r²SCAN+rVV10 predicts that amorphous HfO₂–Al₂O₃ (88.9 mol% HfO₂, 11.1 mol% Al₂O₃) (remark: a learned potential made the glass; this method failed its lab check; its conductivities tend to be low) has an Allen-Feldman thermal conductivity at room temperature of 0.852 W m⁻¹ K⁻¹ and a thermal diffusivity coefficient at room temperature of 0.334 mm²/s.